First-principles data

r2SCAN+rVV10 run on ZrAg3Te4 (P-43m) finished: DOS at the Fermi level (SOC included) = 0.85 per eV per atom
r²SCAN run on Mg3CdS4 (P-43m) finished: max. thickness-shear k² = 4.7 %, thin-film piezo coefficient e31f (max.) = 0.31 C m⁻², max. energy harvesting FoM = 1.6 GPa
r²SCAN run on Pd3NbMg2 (P4/mmm) finished: plasma frequency = 5.04 eV, r.m.s. Fermi speed = 6.27 ×10⁵ m/s, ρ0λ product = 12.9 ×10⁻¹⁶ Ω m², smallest principal plasma frequency = 4.91 eV, ωp,max = 5.28 eV, ρλ along the most favorable axis = 12.8 ×10⁻¹⁶ Ω m²
r²SCAN run on Sn3Ge2Si2 (P1), As substituting for Si (next to 3 Ge and 1 Si), 1 in 8 (remark: doubtful) finished: substitution energy = 0.24 eV
r²SCAN run on Al40O60 glass (at.%), C atom occupying an O site (CO), mean over sites (remark: the same calculation in HSE06 failed its lab check; a learned potential made the glass) finished: transition level (2+/−) above Ev = 1.97 eV
MACE-MPA-0 (machine-learned potential) run on Cd3MnSe4 (P-42m) finished: cell volume per atom = 29.1 Å³/atom
HSE run on alpha-copper molybdate finished: calculated band gap = 3.78 eV
r²SCAN run on TiMnIrAl (I-4m2) finished: elastic constant C11 = 310 GPa, elastic constant C12 = 47.5 GPa, elastic constant C13 = 133 GPa, elastic constant C33 = 231 GPa, elastic constant C44 = 121 GPa, elastic constant C66 = 17.9 GPa
r²SCAN run on ZnAu3Sr6 (P21/m) finished: ΔEf = -0.50 eV/atom
DD-RSH-CAM with spin-orbit coupling run on Sr(NH3)2Te (C2/c) finished: calculated band gap = 3.77 eV
r²SCAN run on AlVO4 (P-1), at 600 K finished: κph = 4.2 W/(m·K), lattice thermal conductivity κl in the absence of isotopic disorder = 4.2 W/(m·K), κL at 100 nm grain size = 3.3 W/(m·K), lattice contribution to the thermal diffusivity = 1.3 mm²/s, CV/V = 3.11 MJ/(m³ K), Cv-weighted anharmonic phonon linewidth as % of frequency = 3.1
HISS+SOC run on Na2UO4 (Pbam), (100) surface, 5.7 Å film finished: calculated smallest direct gap = 4.741 eV
SCAN+rVV10 run on Zn2Cd6SSe7 (P3m1), neutral S on the Se site (SSe) (site 1 of 7), 48-atom cell finished: calculated largest energy gap near the Fermi level = 0.968 eV, calculated ε(lowest unoccupied) − ε(highest occupied) = 0.968 eV
GGA-PBEsol run on AlNbC (P4/nmm) (remark: without LO-TO splitting) finished: highest phonon wavenumber at q = 0 (without LO–TO splitting) = 606 cm-1
r2SCAN+rVV10 run on Al2Ba2S5(110) (C2/c), BaAl-terminated, with 2 S beneath finished: surface energy γ = 0.76 J/m2
r2SCAN+rVV10 with HSE06 band edges run on tetradymite-type Sb2Te2Se (R-3m), Se on the Te site (SeTe), in the growth that favours it most finished: defect formation energy at the valence band maximum (q = 0) = 0.05 eV
r²SCAN run on In4PdRh3(10-11) (R-3m), terminated by half a layer of Pd, with In beneath finished: scalar surface stress ½ Tr f (positive if tensile) = 1.5 N/m
r2SCAN+U+rVV10 run on VBiCsCl6 (P312) finished: avg. Bader vol. (Cs) = 38.9 Å³, avg. Bader vol. (Bi) = 20.4 Å³, avg. Bader vol. (V) = 11.5 Å³, avg. Bader vol. (Cl) = 33.1 Å³
r2SCAN with HSE06 band edges run on BiNbO4 (P-1), interstitial Bi (remark: further charges may be stable) finished: zero-phonon transition energy for hole capture by the q = +1 defect = 2.55 eV, structural relaxation energy after a defect of charge +1 captures a hole = 0.74 eV, average vibrational quantum for hole capture by a center of charge +1 = 43 meV, classical NMP hole-capture barrier (initial charge state +1) = 1.10 eV, PL band maximum ħω_max for radiative capture of a VBM hole in charge state +1 = 1.81 eV, 300 K emission peak width (FWHM) for capture of a VBM hole by the +1 charge state = 0.51 eV
HSE run on CaInO2Br (C2/m) finished: mean first-shell distance at the Br site = 2.977 angstrom
HSE run on Ga8As7N (F-43m) finished: calculated band gap = 0.00 eV
r2SCAN+rVV10 run on GaTl3Rb2Br6 (C2/m) finished: number of 4p electrons per rubidium atom in filled states = 6.0, mean energy of the filled rubidium 4p states measured from the valence band edge = -10.00 eV, number of 6s electrons per thallium atom in filled states = 2.0, mean energy of the filled thallium 6s states measured from the valence band edge = -3.86 eV, number of 6p electrons per thallium atom in filled states = 0.8, number of 4s electrons per gallium atom in filled states = 1.9
r²SCAN run on Ga6Mg2La (Immm) finished: absolute value of eQV_zz/h at the magnesium nucleus = 3.74 MHz, position of the highest-frequency peak in the magnesium NQR spectrum = 1.06 MHz
HSE run on InKRb2F6 (P21/c) finished: calculated band gap = 7.66 eV